Computed values

rVV10 gives ZrSi3C2Ge2 in P3m1 a unit cell volume of 125.2 Å³, a number of atoms in the cell of 8 and a volume per atom of 15.64 Å³.

r²SCAN+U gives KNi2GaO6 in P-31m a cell volume V (Z = 1) of 133.5 Å³.

r2SCAN meta-GGA gives La3CS2 in Fddd a cell volume of 2328 Å³ and a number of formula units Z of 16.

r2SCAN meta-GGA predicts that ZnCoSc in Imma has a conventional cell volume (12 atoms) of 175.3 Å³.

MS1 gives cubic antiperovskite Ca3GeO a cell volume of 107.8 Å³ and a number of formula units Z of 1.

SCAN+rVV10 predicts that AlKO2 in P63/mmc has a unit cell volume of 88.17 Å³ and a number of formula units Z of 2.

DFT (PBEsol) predicts that Co2CaSi2N in I4/mmm has a unit-cell volume of 160.7 Å³ and a number of formula units Z of 2.

PET-OMat-S (machine-learned potential) predicts that AlCo3W2 in Cmmm has a volume of the unit cell (Z = 2) of 152.4 Å³ and a volume per atom of 12.70 Å³.

r2SCAN meta-GGA predicts that RhRuCoNb in Pmmm has a volume of the conventional unit cell of 55.48 Å³, a number of formula units Z of 1 and a volume per atom of 13.87 Å³.

GFN1-xTB (tight binding) gives WS3 in P6/mmm a volume of the unit cell (Z = 3) of 331.6 Å³.

BLYP predicts that Al2Ga2AsSb3 in P3m1 has a unit cell volume of 242.4 Å³, a number of formula units Z of 1 and a volume per atom of 30.30 Å³.

r2SCAN meta-GGA predicts that PdHg2Zn2 in R-3m has a cell volume V (hexagonal axes, Z = 3) of 259.0 Å³.

HSEsol predicts that Co2P in I4/mmm has a unit-cell volume (6 atoms) of 63.62 Å³.

DFT-LDA gives B2SiGe3P2 in C2 a unit cell volume of 252.4 Å³, a number of formula units Z of 2 and a volume per atom of 15.78 Å³.

r2SCAN meta-GGA gives Ti4GaN2 in Cmcm a conventional cell volume (28 atoms) of 345.8 Å³ and a volume per atom of 12.35 Å³.

r²SCAN+SOC predicts that Nb2HfSi2C5 in R3m has a unit-cell volume (hexagonal axes) of 390.4 Å³ and a number of atoms in the cell of 30.